Computed values

* amorphous InSnOx (In:Sn = 51:49): r2SCAN+rVV10 (remark: a learned potential made the glass; this method failed its lab check; its conductivities tend to be low) Allen-Feldman thermal conductivity at 300 K 0.805 W/(m·K), thermal diffusivity at 300 K 0.323 mm²/s